Simulation summary

| Crystal | Space group | Method | Result |
|---|---|---|---|
| B3P4N3Se2 | P3 | HSE | calculated least direct gap 3.15 eV |
| Ca4In2N | I4_1/amd | r2SCAN+rVV10 | magnetic moment 0.00 μB per atom |